Computed values

SnZrO$_{4}$ [I4$_{1}$md, no. 109] by DFT (PBEsol) => unit cell volume (24 atoms) 299.9 Å³
ordered TaSi$_{0.5}$Ge$_{0.5}$ [Pmmm, no. 47] by DFT (PBE) => cell volume V 65.75 Å³, number of atoms in the cell 4
ordered W$_{0.5}$Mo$_{0.5}$S$_{1.75}$Se$_{0.25}$ [P3m1, no. 156] by rev-vdW-DF2 => volume of the unit cell 219.1 Å³, number of atoms in the cell 12
TiSe [P63/mmc] by MACE-MPA-0 (machine-learned potential) => unit-cell volume (Z = 2) 69.12 Å³, volume per atom 17.28 Å³
Ba$_{4}$Ge$_{3}$O$_{10}$ [C2, no. 5] by r2SCAN meta-GGA => cell volume V 1722 Å³, number of formula units Z 6
Ir$_{2}$SrBaGe$_{6}$ [Amm2, no. 38] by optPBE-vdW => unit cell volume 430.8 Å³, number of formula units Z 2
Fe2Ir5Ni2 [C2/m] by DFT (PBEsol) (remark: not the ground state) => unit cell volume (Z = 2) 229.9 Å³, volume per atom 12.77 Å³
WNb2S6 [P-6m2] by DFT-LDA => volume of the conventional unit cell (9 atoms) 162.2 Å³
Ru$_{3}$Gd$_{2}$Si$_{5}$ [Ibam, no. 72] by PBE+U => cell volume 665.6 Å³, number of formula units Z 4
Pd5GeP [P4/mmm] by DFT (PBEsol) => cell volume V (7 atoms) 102.1 Å³, volume per atom 14.59 Å³
CsMoO2F3 [Imma] by HSE06 hybrid DFT => unit cell volume 537.6 Å³, number of formula units Z 4, volume per atom 19.20 Å³
CuAlTeSe [Cc] by r2SCAN meta-GGA => cell volume V (Z = 4) 389.1 Å³
FeCa$_{2}$SbO$_{6}$ [P2$_{1}$/m, no. 11] by r2SCAN+U => volume of the unit cell (Z = 2) 234.4 Å³
NaCrTe2 [P-3m1] by r2SCAN meta-GGA => unit cell volume 105.5 Å³, number of atoms in the cell 4
GaFeMnMo [F$\bar{4}$3m, no. 216] by r2SCAN meta-GGA => unit cell volume (Z = 4) 196.8 Å³, volume per atom 12.30 Å³
lacunar spinel Mo$_{4}$GaS$_{8}$ [F$\bar{4}$3m, no. 216] by r2SCAN meta-GGA => unit cell volume (52 atoms) 940.7 Å³
PtPdBr$_{6}$ [R$\bar{3}$, no. 148] by DFT (PBEsol) => unit-cell volume (hexagonal axes) 582.2 Å³, number of atoms in the cell 24
Zn$_{3}$(AsO$_{4}$)$_{2}$ (trizinc diarsenate) [Cmce, no. 64] by HSE06 hybrid DFT => volume of the unit cell 574.1 Å³, number of formula units Z 4
GdCd$_{4}$O$_{10}$B$_{3}$ [Cm, no. 8] by DFT (PBEsol) => volume of the unit cell 428.0 Å³, number of atoms in the cell 36, volume per atom 11.89 Å³
EuB2O3F2 [P63cm] by r2SCAN+rVV10 => volume of the unit cell (Z = 2) 155.2 Å³, volume per atom 9.700 Å³
Y$_{2}$SbTe [P4/mmm, no. 123] by r2SCAN meta-GGA => unit cell volume (Z = 1) 118.2 Å³, volume per atom 29.55 Å³
RbCuInF6 [P-31m] by SevenNet-0 (machine-learned potential) => unit cell volume 339.8 Å³, number of formula units Z 2
half-Heusler BiPtDy by SevenNet-l3i5 (machine-learned potential) => volume of the conventional unit cell 306.5 Å³, number of formula units Z 4
TaSbO$_{5}$ [I4mm, no. 107] by DFT-LDA => volume of the unit cell 255.7 Å³, number of atoms in the cell 14, volume per atom 18.27 Å³
FrAs$_{4}$O$_{6}$Br [P6/mmm, no. 191] by r2SCAN+rVV10 => unit-cell volume 233.4 Å³, number of formula units Z 1, volume per atom 19.45 Å³
ScSI [Pmmn, no. 59] by vdW-DF2 => volume of the unit cell (Z = 2) 192.8 Å³
SiGe3O8 [P21212] by PET-OMat-S (machine-learned potential) => cell volume 372.7 Å³, number of atoms in the cell 24
LiNd<sub>2</sub>AgAs<sub>4</sub> [P-4m2, #115] by PET-OMat-S (machine-learned potential) => cell volume (8 atoms) 171.7 Å³
AlGa$_{2}$InS$_{6}$ [R3, no. 146] by revPBE+D3(BJ) => cell volume V (hexagonal axes) 554.7 Å³, number of formula units Z 3
P$_{2}$Te$_{2}$S [R$\bar{3}$m, no. 166] by HSE06+D3 => unit cell volume (hexagonal axes) 320.4 Å³, number of atoms in the cell 15
Heusler SnHfRu$_{2}$ [Fm$\bar{3}$m, no. 225] by r2SCAN+D4 => volume of the conventional unit cell (16 atoms) 261.0 Å³
Ba$_{4}$GeS$_{5}$ [I4, no. 79] by PET-MAD-S 1.6 (machine-learned potential) => unit cell volume 623.8 Å³, number of formula units Z 2